Ca2GaGe2 [P4/mbm] / r²SCAN / volume 22.5 Å^3/atom
CsCd4P2As [P4/mmm] / SevenNet-0+D3(BJ) (machine-learned potential) / volume 26.2 Å^3/atom
orthorhombic Pt$_{3}$AgZn$_{4}$ intermetallic [Pmmm, orthorhombic] / r²SCAN / EFG V$_{zz}$ (Ag) 1.52 ×10²¹ V/m²
Gd5Ir2 [C2/c], (001) surface, ending in GdIr over Gd / r²SCAN / work function 3.21 eV
rhombohedral GeTe, C$_{i}$, in the growth that favours it most / r2SCAN+rVV10 with HSE06 band edges / E$_{form}$ at the VBM (q = 0) 3.71 eV / E$_{form}$ at the VBM (q = -1) 3.71 eV / E$_{form}$ at the VBM (q = -2) 3.72 eV
tetragonal NaPbBrF$_{2}$ [P4mm, tetragonal] / r²SCAN / Pb 6s orbital occupancy per atom 1.9 / lead 6s band centre (filled states only, valence band top at zero) -5.26 eV / Pb 6p orbital occupancy per atom 0.8 / lead 6p band centre (filled states only, valence band top at zero) -2.88 eV / Br 4p orbital occupancy per atom 5.5 / bromine 4p band centre (filled states only, valence band top at zero) -0.80 eV
monoclinic palladium platinum telluride Pd$_{2}$PtTe$_{6}$ [C2/m, monoclinic] / r2SCAN+rVV10 / mean Bader effective charge Q$_{B}$ of Pd -0.15 e / mean Bader effective charge Q$_{B}$ of Pt -0.43 e / mean Bader effective charge Q$_{B}$ of Te 0.12 e
Pd2Pt2Al [C2/m], on the lattice of Ni2Pt2Al / PBEsol / mean NN distance 2.577 Å / avg. NN distance at the Pd site (12 neighbors) 2.631 Å
inverse perovskite Tb$_{3}$InN / r²SCAN / one-dimensional r.m.s. amplitude of vibration of terbium atoms at 0 K 0.034 Å / one-dimensional r.m.s. amplitude of vibration of indium atoms at 0 K 0.038 Å / one-dimensional r.m.s. amplitude of vibration of nitrogen atoms at 0 K 0.056 Å
non-crystalline silicon aluminum titanium oxynitride (Si$_{0.63}$Al$_{0.32}$Ti$_{0.05}$O$_{1.602}$N$_{0.158}$) / r²SCAN (remark: a learned potential made the glass) / calculated band gap including tail states 2.826 eV
orthorhombic PbUO$_{2}$(SeO$_{3}$)$_{2}$ [Pmc2$_{1}$, orthorhombic], H$_{i}$ / DD-RSH-CAM / transition level ε(0/+) measured from the VBM 1.94 eV / transition level ε(0/+) measured down from the CBM 3.44 eV
tetragonal thallium lead telluride Tl$_{4}$PbTe$_{3}$ [I4/mcm, tetragonal], Sb$_{Te}$ (10-fold site), 8.33% Sb / vdW-DF-C09 / calculated gap between the highest occupied and lowest unoccupied levels 0.000 eV
monoclinic ScAl$_{4}$Bi$_{4}$ intermetallic [P2$_{1}$/m, monoclinic] / r2SCAN+rVV10 / volume 25.9 Å^3/atom
monoclinic La$_{3}$Pt$_{4}$ZnCd$_{3}$ intermetallic [Cm, monoclinic] / PBEsol / calculated E$_{gap}$ 0.00 eV
tetragonal ordered In$_{0.8}$Al$_{0.2}$Sb$_{0.8}$As$_{0.2}$ [I$\bar{4}$m2, tetragonal] / r²SCAN / volume 32.6 Å^3/atom
hexagonal ScZnAl intermetallic [P6$_{3}$/mmc, hexagonal] / r²SCAN / unscreened free-carrier plasma energy ħω_p 5.15 eV / lowest bare plasma energy over all polarisations 4.81 eV / energy of the lowest-lying plasmon 14.50 eV / negative of the ratio of the real to the imaginary part of the permittivity at 633 nm 0.07 / solar absorptance of an opaque sample 45 % / daylight transmittance of a 10 nm film 35 %